Simulation summary

CaCrO₂ (P4/mmm); r²SCAN (remark: not the ground state; doubtful); spin polarisation near the Fermi level: 47.11 %
L12 PtNi3 (Pm-3m), Mg substituting for Pt, 1 in 8; r²SCAN (remark: doubtful: the average over energy may be far from the value at the Fermi level itself, and can even change the other way); spin polarisation near the Fermi level: -66.76 %
Ag, substitutional rhenium, 1 in 27; r²SCAN; spin polarisation near the Fermi level: -25.14 %
FeIr₈ (I4/mmm), +3% biaxial strain in the (001) plane, other dimensions held; r²SCAN; spin polarisation near the Fermi level: 15.60 %; largest spin moment on one atom: 3.277 μB; mean in-plane stress, positive in tension: 19.83 GPa
Cu4Ni2SiGeO10 (Cm), +1.5% uniaxial strain along [001]; GGA-PBEsol; spin polarisation near the Fermi level: -8.31 %; largest spin moment on one atom: 1.533 μB
Co4IrAl5 (P4/mmm); r²SCAN (remark: doubtful); spin polarisation near the Fermi level: -7.75 %; largest spin moment on one atom: 0.537 μB
Mn₃Sn₂ (101̄1) surface (R3̄m), 17.8 Å film; GGA-PBEsol (remark: not the ground state; doubtful: the cells may be in different spin or electronic states, so their differences needn't come from the stated change); spin polarisation near the Fermi level: 34.40 %; largest spin moment on one atom: 2.049 μB
Mn₄AuC₂As (P6̄m2); HISS; spin polarisation near the Fermi level: 26.40 %; largest spin moment on one atom: 3.978 μB